Calculated properties

HSE06 gives LaOBr (lanthanum oxide bromide) (P4/nmm) a bulk modulus in HSE06 of 21 GPa, a shear modulus in HSE06 of 17 GPa and a Young's modulus in HSE06 of 41 GPa.